DFT results

## Mg2Ag5Sn2 [Amm2]
r2SCAN meta-GGA results
energy above the ground-state hull: 108 meV per atom
cohesion energy: 2.70 eV atom⁻¹
total DOS at the Fermi energy: 0.32 per eV per atom
Sommerfeld constant without mass enhancement: 6.75 mJ/(mol K²)
D_calc: 7.61 g/cc
heat of formation with spin-orbit effects included: -0.004 eV atom⁻¹

## NaTiVS3 [Cmcm]
r2SCAN meta-GGA results
energy above the ground-state hull: 153 meV per atom
cohesion energy: 4.57 eV atom⁻¹
total DOS at the Fermi energy: 0.27 per eV per atom
Sommerfeld constant without mass enhancement: 3.78 mJ/(mol K²)
D_calc: 3.25 g/cc